| Formula | Symmetry | Method | max. static d$_{eff}$ (all polarizations parallel) [pm/V] | Powder-averaged static SHG coefficient [pm/V] |
|---|---|---|---|---|
| NdP$_{3}$O$_{9}$ | C222$_{1}$, #20 | r²SCAN, static, by perturbation theory | 0.44 | 0.324 |